DFT results

## ScFe6Al6 (#71)
DFT-r2SCAN results
d(log moment)/d(log volume): 1.40
incompressibility K: 128 GPa

## Mn5Co6Ga (#65)
DFT-r2SCAN results
d(log moment)/d(log volume): 0.36
incompressibility K: 200 GPa

## SrMnTa2N4 (#63)
DFT-r2SCAN results
d(log moment)/d(log volume): 1.52
incompressibility K: 203 GPa

## GdCu2 (Imma)
DFT-r2SCAN results
d(log moment)/d(log volume): 0.00
incompressibility K: 80.8 GPa

## Ti4SbAs2P (#164)
DFT-r2SCAN results
d(log moment)/d(log volume): 8.68
incompressibility K: 111 GPa

## Mn3GeC (Pm-3m)
DFT-r2SCAN results
d(log moment)/d(log volume): 1.00
incompressibility K: 99.3 GPa

## Cu2ZnMnTe4 (#121)
r²SCAN+rVV10 results
d(log moment)/d(log volume): 0.62
incompressibility K: 53.3 GPa

## Ti3Cu2Au (#99)
DFT-r2SCAN results
d(log moment)/d(log volume): 1.93

## Nb2CoRh5 (#38)
DFT-r2SCAN results
d(log moment)/d(log volume): 1.46
incompressibility K: 254 GPa

## τ-Ni21B6Sb2
DFT-r2SCAN results
d(log moment)/d(log volume): 4.50
incompressibility K: 233 GPa

## MnNi3Al4 (#123)
DFT-r2SCAN results
d(log moment)/d(log volume): 1.78
incompressibility K: 137 GPa

## Ba2CaMnN4 (#61)
DFT-r2SCAN results
d(log moment)/d(log volume): 0.38
incompressibility K: 69.1 GPa

## BaFeCoAs2 (#119)
DFT-r2SCAN results
d(log moment)/d(log volume): 0.78
incompressibility K: 60.8 GPa

## Mn3Pt (#194)
DFT-r2SCAN results
d(log moment)/d(log volume): 0.61
incompressibility K: 118 GPa
expt.: Mn3Pt (Pm-3m): bulk modulus 111 GPa

## SrCa14Y (#38)
DFT-r2SCAN results
d(log moment)/d(log volume): 0.33
incompressibility K: 18.4 GPa

## ZrCo2Al5 (#139)
DFT-r2SCAN results
d(log moment)/d(log volume): 7.90
incompressibility K: 132 GPa